Calculated properties

- TiMnCu4In2 (space group P4/mmm): DFT (r2SCAN) avg. Bader charge (Ti) 1.30 e, avg. Bader charge (Mn) 0.66 e, avg. Bader charge (Cu) -0.52 e, avg. Bader charge (In) 0.05 e
- LaTaP2 (space group R-3m): DFT (LDA) DOS within ~0.2 eV of EF 0.361 states/eV per atom, average Fermi velocity 4.496 10⁵ m/s
- AgAu3Al (space group P2_1/c): DFT (r2SCAN) plasma energy 4.84 eV, √⟨v_F²⟩ 7.57 ×10⁵ m/s, ρλ 17.0 ×10⁻¹⁶ Ω m², ħω_p,min 4.60 eV, max. plasma freq. 4.99 eV, best-axis ρλ 15.8 ×10⁻¹⁶ Ω m²
- Hf2N (space group R-3m): DFT (r2SCAN) atomic volume 15.5 A^3/atom
- K2Zn3F8 (space group C2/m): DFT (r2SCAN) total magnetic moment per atom 0.00 μB per atom
- Sc6PtAl3 (space group P2_1/m): DFT (r2SCAN) atomic volume 20.0 A^3/atom
- Nb3Cr3C (space group Fd-3m): HSE06 + SOC intrinsic electron or hole concentration at room temperature 8.3e+19 per cm³, intrinsic electron or hole concentration at 600 K 2.4e+20 per cm³, intrinsic electron or hole concentration at 900 K 5.2e+20 per cm³
- Sc8Ru2Ga (space group Imm2): DFT (r2SCAN) elastic tensor component C44 13.3 GPa, elastic tensor component C55 36.7 GPa, elastic tensor component C66 45.2 GPa
- C9H11N3O2 (space group Cc): r²SCAN+rVV10 shifted to the HSE06 gap RI at 589 nm (almost normal to the bc plane) 1.55, RI at 589 nm (5° from the c axis) 1.97, index of refraction for b-polarized light (589 nm) 2.00
- PuS (space group R-3m), (10-11) surface, ending in half a plane of Pu over S: DFT (r2SCAN) change in distance of the outermost Pu atoms from the slab midplane on relaxation -0.11 angstrom
- Y2Ti2Si3 (space group Cmcm): DFT (r2SCAN) heat of formation -0.74 eV per atom
- CsTlSiSe2S (space group C2/m): r²SCAN+rVV10 shifted to the HSE06 gap static index of refraction (electronic only) 2.28, high-frequency relative permittivity 5.19, refractive index n (λ = 589 nm) 2.42, zero-frequency electronic birefringence Δn(0) 0.168, 589 nm birefringence 0.191, Abbe number 11